- Ag4P2S7 (space group C2/c): r2SCAN electronic part of the relative permittivity (ε_el) 6.17, ε_ionic 3.64, index of refraction (n) 2.48, refractive index anisotropy (Δn) 0.121, below-bandgap Fresnel reflectance 0.182, electronic part of the polarisability (α_el) 42.1 Å³ per formula unit
- ZnAu2O4 (space group #141): HSE06 electronic part of the relative permittivity (ε_el) 4.78, index of refraction (n) 2.19, refractive index anisotropy (Δn) 0.532, below-bandgap Fresnel reflectance 0.138, electronic part of the polarisability (α_el) 13.2 Å³ per formula unit